Computed values

Al3 Fe2 Ir1 (P4/mmm, no. 123), (110) slab, slab thickness = 8.2 Å by HSE → net magnetic moment μ 0.88 Bohr magnetons per atom
Hf1 Hg1 La1 Sb3 (P21/m, no. 11) by r²SCAN → lowest ω_opt(Γ) (< 0 if imaginary) 35.81 1/cm
Pd9 Sn4 Sr2 (P-3m1, no. 164) by r²SCAN → intraband plasma frequency 4.86 eV, RMS Fermi velocity 6.35 ×10⁵ m/s, λ × ρ_0 14.3 ×10⁻¹⁶ Ω m², minimum plasma energy ħω_p 3.36 eV, max. plasma freq. 5.46 eV, resistivity × MFP along the best axis 11.5 ×10⁻¹⁶ Ω m²
F5 In2 Pd1 (P4/mmm, no. 123) by PBEsol+DMFT → largest local d moment surviving at long times in the paramagnet 1.661 μ_B, largest equal-time local magnetic moment of any d shell 1.742 μ_B
Al1 Fe1 O4 Zn1 (Imma, no. 74), for T = 300 K by r2SCAN+U → median mean free path of heat-carrying phonons 130 nm, median group velocity of heat-carrying phonons 4.1 km/s, median relaxation time τ of the heat carriers 28 ps
cubic perovskite RbPbCl3 (Pm-3m) by HSE06 with spin–orbit coupling → intrinsic σ/τ at 900 K 0.00049 ×10¹⁸ per Ω m s
Cu4SnGe (Cmcm) by r²SCAN → DOS(E_F) (with SOC) 0.33 per eV per atom
Mn2 Ni1 (Pnma, no. 62) by r²SCAN → elastic constant C44 67.6 GPa, elastic constant C55 28.9 GPa, elastic constant C66 79.8 GPa
Sc2BAs3O12 (P63/m), neutral O vacancy by r²SCAN → net magnetic moment of the vacancy supercell relative to the pristine supercell 0.00 μ_B
TlInS (Cmcm) by GGA-PBEsol → atomic volume 26.7 A^3/atom
Ir2 Te5 (P-1, no. 2) by r²SCAN → atomic volume 24.8 A^3/atom
Ag1 Au4 Ni1 (P4/mmm, no. 123), applied [100]–[001] shear of +3% by GGA-PBEsol → lowest ω_opt(Γ) (< 0 if imaginary) 48.69 1/cm
As1 Ge1 Mn1 O1 (P4/nmm, no. 129) by r2SCAN with spin–orbit coupling → magnetic anisotropy energy density 1.37 MJ/m³, anisotropy energy E_ani 0.57 meV per magnetic atom
H6 Mn1 Na1 Rb1 (F-43m, no. 216) by TASK → maximum local spin moment 3.377 μ_B
Ir1 Zn1 Zr2 (Amm2, no. 38) by r²SCAN → N(E_F) 0.60 per eV per atom
Fd-3m Lu2Ti2O7(110) on top of Pmc21 ScAlN2(110) [wurtzite (10-10)] by r2SCAN+rVV10 → work of separation (WoS) 1.75 J m⁻², shortest interfacial contact distance 1.85 Å, interfacial dipole -0.24 eV